Computed values

r2SCAN gives Pd3InAl2 [P4/mmm] a zz component of the In electric-field-gradient tensor in its principal axis system of -4.54 ×10²¹ V/m², a η of the EFG at In of 0.00, an In NQCC (absolute value) of 84.7 MHz, a highest In NQR frequency of 14.1 MHz, a zz component of the Al electric-field-gradient tensor in its principal axis system of 0.60 ×10²¹ V/m² and a η of the EFG at Al of 0.00.
rVV10 predicts that a substitutional I impurity at the S site (next to 1 Mo and 2 W) in SnW2MoS8 [Pmm2] (1 in every 16 substituted) has a density of states within about 0.4 eV of the Fermi energy of 0.305 states/eV per atom.
r2SCAN gives BaCaSi [P4/nmm] an average partial charge on barium by Bader partitioning of 1.16 e, an average partial charge on calcium by Bader partitioning of 1.29 e and an average partial charge on silicon by Bader partitioning of -2.44 e.
HSE06 + spin-orbit coupling predicts that free carriers (electrons) in tetragonal Cu2CdGeSe4 has a peak relaxation-time-normalized power factor at 300 K of 1.7 ×10¹⁰ W/(m K² s), a peak relaxation-time-normalized power factor at 600 K of 6.9 ×10¹⁰ W/(m K² s) and a peak relaxation-time-normalized power factor at 900 K of 15 ×10¹⁰ W/(m K² s).